First-principles data

[DFT (r2SCAN)] BaRhTeO6 in P312: total magnetic moment per atom = 0.00 μB per atom
[r2SCAN+rVV10] Ag5Hg4P8Cl5 in C2/m: total magnetic moment per atom = 0.00 μB per atom
[r2SCAN+U] YPuO4 in P4/mmm: total magnetic moment per atom = 0.50 μB per atom
[DFT (PBEsol)] LiPrO2 in P2_1/c: total magnetic moment per atom = 0.50 μB per atom
[DFT (r2SCAN)] La2PtGe2 in I4_1md: total magnetic moment per atom = 0.05 μB per atom
[DFT (r2SCAN)] Co3Te4 in Fd-3m: total magnetic moment per atom = 0.00 μB per atom
[DFT (r2SCAN)] Sc5SbSe5 in C2/m: total magnetic moment per atom = 0.00 μB per atom
[DFT (PBEsol)] Ce5P4S in Immm: total magnetic moment per atom = 0.20 μB per atom
[r2SCAN+rVV10] La4CuTe3 in Cmmm: total magnetic moment per atom = 0.12 μB per atom
[DFT (r2SCAN)] Er2GaTe in C2/m (remark: 4f moments left out): total magnetic moment per atom = 0.00 μB per atom
[DFT (r2SCAN)] BaOs2Ir2B4 in P-4: total magnetic moment per atom = 0.00 μB per atom
[hybrid DFT (HSE06)] Sb4Te2S in R-3m: total magnetic moment per atom = 0.00 μB per atom